Computed values

1. Y4NiSb in P21/m: r²SCAN average net Bader charge per Y atom 1.16 e, average net Bader charge per Ni atom -2.59 e, average net Bader charge per Sb atom -2.06 e
2. Tl2ReCl5F in I4mm: r²SCAN+rVV10 average net Bader charge per Tl atom 0.81 e, average net Bader charge per Re atom 1.94 e, average net Bader charge per Cl atom -0.57 e, average net Bader charge per F atom -0.69 e
3. rhombohedral USrO4: r²SCAN average net Bader charge per Sr atom 1.64 e, average net Bader charge per U atom 2.99 e, average net Bader charge per O atom -1.16 e
4. V4Zn2O9 in #2: r²SCAN+U average net Bader charge per Zn atom 1.39 e, average net Bader charge per V atom 2.07 e, average net Bader charge per O atom -1.23 e
5. Sr2Sb2S5 in #46: r²SCAN+rVV10 average net Bader charge per Sr atom 1.57 e, average net Bader charge per Sb atom 1.21 e, average net Bader charge per S atom -1.11 e
6. V5Mn3 in P4/mmm: r²SCAN average net Bader charge per V atom 0.45 e, average net Bader charge per Mn atom -0.75 e
7. V3Co3Pt2 in Pmmm: r²SCAN average net Bader charge per V atom 1.05 e, average net Bader charge per Co atom -0.11 e, average net Bader charge per Pt atom -1.42 e
8. La2RuIn in Amm2: r²SCAN average net Bader charge per La atom 1.09 e, average net Bader charge per Ru atom -1.25 e, average net Bader charge per In atom -0.93 e
9. Ta2Ba2S7 in #12: r²SCAN+rVV10 average net Bader charge per Ba atom 1.57 e, average net Bader charge per Ta atom 2.11 e, average net Bader charge per S atom -1.05 e
10. Mg2Rh3P in R-3m: r²SCAN average net Bader charge per Mg atom 1.60 e, average net Bader charge per Rh atom -0.96 e, average net Bader charge per P atom -0.34 e
11. Ag4Mg2La in #139: r²SCAN average net Bader charge per La atom 1.53 e, average net Bader charge per Mg atom 1.48 e, average net Bader charge per Ag atom -1.12 e
12. LiB13C2 in #74: r²SCAN average net Bader charge per Li atom 0.91 e, average net Bader charge per B atom 0.34 e, average net Bader charge per C atom -2.64 e
13. usovite-type V2MnCaBa2F14: r²SCAN+U average net Bader charge per Ba atom 1.77 e, average net Bader charge per Ca atom 1.70 e, average net Bader charge per Mn atom 1.67 e, average net Bader charge per V atom 2.10 e, average net Bader charge per F atom -0.79 e
14. Ca2PdRuO6 in C2/m: r²SCAN average net Bader charge per Ca atom 1.61 e, average net Bader charge per Pd atom 1.35 e, average net Bader charge per Ru atom 2.00 e, average net Bader charge per O atom -1.10 e
15. Zn2RhTi in #59: r²SCAN average net Bader charge per Ti atom 1.42 e, average net Bader charge per Rh atom -1.17 e, average net Bader charge per Zn atom -0.12 e
16. Heusler Pd2MgSb: r²SCAN average net Bader charge per Mg atom 1.62 e, average net Bader charge per Pd atom -0.82 e, average net Bader charge per Sb atom 0.03 e
17. farringtonite (Mg3P2O8): r²SCAN average net Bader charge per Mg atom 1.78 e, average net Bader charge per P atom 3.89 e, average net Bader charge per O atom -1.64 e
18. Gd2GeB2O8 in Pbcn: r²SCAN average net Bader charge per Gd atom 2.24 e, average net Bader charge per Ge atom 2.47 e, average net Bader charge per B atom 2.42 e, average net Bader charge per O atom -1.48 e
19. BaNa6Br8 in #225: r²SCAN+rVV10 average net Bader charge per Na atom 0.88 e, average net Bader charge per Ba atom 1.50 e, average net Bader charge per Br atom -0.85 e
20. RhPt6Sn in P4/mmm: r²SCAN average net Bader charge per Rh atom 0.33 e, average net Bader charge per Pt atom -0.26 e, average net Bader charge per Sn atom 1.24 e
21. Cu(C2SO4F3)2·4H2O in #2: r²SCAN+U+rVV10 average net Bader charge per Cu atom 1.32 e, average net Bader charge per H atom 0.64 e, average net Bader charge per C atom 1.54 e, average net Bader charge per S atom 3.29 e, average net Bader charge per O atom -1.26 e, average net Bader charge per F atom -0.67 e
22. Sn2Mg2LaCa in #164: r²SCAN average net Bader charge per Ca atom 1.27 e, average net Bader charge per La atom 1.28 e, average net Bader charge per Mg atom 1.36 e, average net Bader charge per Sn atom -2.63 e
23. monoclinic YbO2H: r²SCAN average net Bader charge per Yb atom 2.16 e, average net Bader charge per O atom -1.36 e, average net Bader charge per H atom 0.56 e
24. La12GeSi6 in #204: r²SCAN average net Bader charge per La atom 0.96 e, average net Bader charge per Ge atom -2.08 e, average net Bader charge per Si atom -1.49 e
25. RbK2YI6 in R3: r²SCAN+rVV10 average net Bader charge per Rb atom 0.83 e, average net Bader charge per K atom 0.84 e, average net Bader charge per Y atom 2.00 e, average net Bader charge per I atom -0.75 e
26. Al3PtSc3Ge2 in #189: r²SCAN average net Bader charge per Sc atom 1.51 e, average net Bader charge per Pt atom -4.20 e, average net Bader charge per Al atom 1.55 e, average net Bader charge per Ge atom -2.49 e
27. NaCl-type ErSb: r²SCAN+rVV10 average net Bader charge per Er atom 1.66 e, average net Bader charge per Sb atom -1.66 e
28. Ga2PtLa6 in #189: r²SCAN average net Bader charge per La atom 0.98 e, average net Bader charge per Pt atom -2.31 e, average net Bader charge per Ga atom -1.79 e
29. AlGa2 in #65: r²SCAN average net Bader charge per Ga atom -0.31 e, average net Bader charge per Al atom 0.62 e
30. Sn2Bi2S5 in #164: r²SCAN+rVV10 average net Bader charge per Bi atom 1.30 e, average net Bader charge per Sn atom 1.08 e, average net Bader charge per S atom -0.95 e
31. RhZrSi in #189: r²SCAN average net Bader charge per Zr atom 1.63 e, average net Bader charge per Rh atom -1.06 e, average net Bader charge per Si atom -0.57 e
32. Mg2SrBa in #123: r²SCAN average net Bader charge per Ba atom 0.86 e, average net Bader charge per Sr atom 1.15 e, average net Bader charge per Mg atom -1.00 e